When the (101) surface of orthorhombic scandium nickel silicide ScNiSi (space group Pnma, #62) is calculated with RPBE, the DFT-RPBE adsorption energy E$_{ads}$ of N is -0.89 eV. We ran RPBE on the (100) surface of Ca3InO (space group Pm-3m) and found that its DFT-RPBE adsorption energy E$_{ads}$ of N is -0.78 eV.